Simulation summary

We ran r²SCAN on Tm6Ta5C11 (space group P2/m) and found that its ρ is 11.88 g cm⁻³, its energy relative to competing phases is 14 meV atom⁻¹ and its D(E<sub>F</sub>) is 0.18 per eV per atom.
We ran r²SCAN on LiZr<sub>3</sub>In<sub>4</sub> (space group P4/mmm) and found that its shortest Li–In distance is 2.83 Å and its shortest Zr–In distance is 3.11 Å.
When Tl2Co(SeO4)2·6H2O (space group P21/c) is calculated with HSE06, the largest absolute integrated magnetization in any Co atomic sphere is 2.65 Bohr magnetons.
We ran r2SCAN with spin–orbit coupling on V<sub>3</sub>Zn<sub>2</sub>N (space group P4<sub>1</sub>32) (remark: The undoped crystal's own electrons and holes change the coefficient by 10 μV/K or more up to 10²¹ per cm³ at 300 K, up to 10²¹ at 600 K and up to 10²¹ at 900 K, and the second set's often at heavier doping and lower temperature too. Those values, of which some even have their sign reversed, hang on the overlap, and on giving electrons and holes the same relaxation time. r2SCAN can close a real gap. HSE06 gives these bands no gap) and found that its undoped thermopower S at room temperature with relaxation time inversely proportional to the DOS is 19 μV K⁻¹, its undoped thermopower S at 600 K with relaxation time inversely proportional to the DOS is 19 μV K⁻¹ and its undoped thermopower S at 900 K with relaxation time inversely proportional to the DOS is 19 μV K⁻¹.